r²SCAN predicts that hexagonal La1 Rh1 Sn1 in #189 has an abs. cross section per particle volume (small sphere in water, 400–700 nm) of 13 μm²/μm³ and an abs. cross section per particle volume (small sphere in water, 700–1350 nm) of 5.3 μm²/μm³.